At the r2SCAN level, TbCo6Ge6 [P6/mmm] shows a bare plasma frequency ω$_{pl}$ of 2.13 eV, a root-mean-square Fermi velocity of 3.25 ×10⁵ m/s, a ρ·λ of 37.7 ×10⁻¹⁶ Ω m², a lowest plasma frequency ω$_{p}$ of 1.69 eV, a maximum plasma frequency of 2.81 eV and a product of resistivity and electron mean free path along the most favourable axis of 23.0 ×10⁻¹⁶ Ω m².

At the r2SCAN level, CeZn$_{2}$Al$_{2}$ [I4/mmm] shows a bare plasma frequency ω$_{pl}$ of 3.47 eV, a root-mean-square Fermi velocity of 5.09 ×10⁵ m/s, a ρ·λ of 22.0 ×10⁻¹⁶ Ω m², a lowest plasma frequency ω$_{p}$ of 3.14 eV, a maximum plasma frequency of 3.62 eV and a product of resistivity and electron mean free path along the most favourable axis of 20.5 ×10⁻¹⁶ Ω m².

At the r2SCAN+rVV10 level, CuSc$_{6}$Br$_{10}$ [P$\bar{1}$] shows a bare plasma frequency ω$_{pl}$ of 1.42 eV, a root-mean-square Fermi velocity of 2.18 ×10⁵ m/s, a ρ·λ of 55.4 ×10⁻¹⁶ Ω m², a lowest plasma frequency ω$_{p}$ of 1.05 eV, a maximum plasma frequency of 1.62 eV and a product of resistivity and electron mean free path along the most favourable axis of 42.7 ×10⁻¹⁶ Ω m².

According to r2SCAN, Ag$_{7}$Al [P4/mmm] has a bare plasma frequency ω$_{pl}$ of 7.79 eV, a root-mean-square Fermi velocity of 12.0 ×10⁵ m/s, a ρ·λ of 10.0 ×10⁻¹⁶ Ω m², a lowest plasma frequency ω$_{p}$ of 7.77 eV, a maximum plasma frequency of 7.80 eV and a product of resistivity and electron mean free path along the most favourable axis of 9.79 ×10⁻¹⁶ Ω m².

At the r2SCAN level, Ba2Pd2Zn [C2/c] shows a bare plasma frequency ω$_{pl}$ of 2.77 eV, a root-mean-square Fermi velocity of 3.59 ×10⁵ m/s, a ρ·λ of 24.5 ×10⁻¹⁶ Ω m², a lowest plasma frequency ω$_{p}$ of 2.17 eV, a maximum plasma frequency of 3.11 eV and a product of resistivity and electron mean free path along the most favourable axis of 19.7 ×10⁻¹⁶ Ω m².

According to r2SCAN, MgNi$_{4}$As$_{2}$ [P4$_{2}$/mnm] has a bare plasma frequency ω$_{pl}$ of 3.61 eV, a root-mean-square Fermi velocity of 3.57 ×10⁵ m/s, a ρ·λ of 15.2 ×10⁻¹⁶ Ω m², a lowest plasma frequency ω$_{p}$ of 3.25 eV, a maximum plasma frequency of 4.24 eV and a product of resistivity and electron mean free path along the most favourable axis of 12.5 ×10⁻¹⁶ Ω m².

According to r2SCAN, MgPd$_{6}$Si$_{4}$ [P$\bar{6}$m2] has a bare plasma frequency ω$_{pl}$ of 4.04 eV, a root-mean-square Fermi velocity of 5.62 ×10⁵ m/s, a ρ·λ of 18.3 ×10⁻¹⁶ Ω m², a lowest plasma frequency ω$_{p}$ of 3.87 eV, a maximum plasma frequency of 4.35 eV and a product of resistivity and electron mean free path along the most favourable axis of 15.6 ×10⁻¹⁶ Ω m².

At the r2SCAN level, Sr2PtIn6 [P-3m1] shows a bare plasma frequency ω$_{pl}$ of 4.41 eV, a root-mean-square Fermi velocity of 6.50 ×10⁵ m/s, a ρ·λ of 17.4 ×10⁻¹⁶ Ω m², a lowest plasma frequency ω$_{p}$ of 4.30 eV, a maximum plasma frequency of 4.47 eV and a product of resistivity and electron mean free path along the most favourable axis of 16.7 ×10⁻¹⁶ Ω m².